Calculated properties

monoclinic Sr4Br7Cl (Pm, monoclinic) by r2SCAN → unit cell volume (12 atoms) 416.8 Å³
tetragonal Ce4TeSe3F4 (I4mm, tetragonal) by SevenNet-0 (machine-learned potential) → volume of the conventional unit cell (Z = 2) 501.9 Å³
orthorhombic BaUOsO7 (Cmcm, orthorhombic) by r2SCAN+rVV10 → volume of the unit cell (40 atoms) 555.2 Å³
monoclinic La4YTe7 (Cm, monoclinic) by r2SCAN+rVV10 → conventional cell volume 849.1 Å³, number of formula units Z 2
tetragonal antiperovskite Cr3AsN by r2SCAN → conventional cell volume 238.0 Å³, number of atoms in the cell 20
Fe2Ga (I4/mcm) by SevenNet-l3i5 (machine-learned potential) → cell volume V 162.1 Å³, number of atoms in the cell 12, volume per atom 13.50 Å³
tetragonal Ag3CuS2 (I4_1/amd, tetragonal) by B3LYP → cell volume V (Z = 8) 1064 Å³, volume per atom 22.17 Å³
cubic Fe3GeC (Pm-3m, cubic) by PBEsol → unit cell volume (Z = 1) 50.40 Å³, volume per atom 10.08 Å³
NaAg(CN)2 (C2/c) by r2SCAN → cell volume V (24 atoms) 411.6 Å³
tetragonal TiPd5P (P4/mmm, tetragonal) by r2SCAN → unit cell volume (Z = 1) 104.5 Å³
rhombohedral nickel trifluoride (NiF3) (R-3, rhombohedral) by MACE-MPA-0+D3(BJ) (machine-learned potential) → volume of the conventional unit cell (hexagonal axes) 282.9 Å³, number of formula units Z 6
Ge31Si (P3m1) by r2SCAN → unit cell volume (32 atoms) 727.4 Å³, volume per atom 22.73 Å³
monoclinic MgH3SCl3 (Pm, monoclinic) by r2SCAN → volume of the conventional unit cell 129.6 Å³, number of formula units Z 1
fcc titanium by SevenNet-l3i5 (machine-learned potential) → volume of the conventional unit cell 69.32 Å³, number of atoms in the cell 4, volume per atom 17.33 Å³
hexagonal Mn3Pt (P6_3/mmc, hexagonal) by LDA → unit cell volume (8 atoms) 89.80 Å³, volume per atom 11.23 Å³
RhCo8 (I4/mmm) by r2SCAN → volume of the unit cell 203.1 Å³, number of formula units Z 2, volume per atom 11.28 Å³